First-principles data

formula, symmetry, theory, μ₀H_a [T], magnetic hardness parameter √(K/(μ₀M_s²)), upper limit of the energy product [kJ/m³], spin part of the magnetisation [T]
CoMn₃Ti₄, #47, r2SCAN+SOC, 0.12, 0.42, 20, 0.33
NiPdPtZn, I-4m2, r2SCAN+SOC, 16, 5.42, 16, 0.28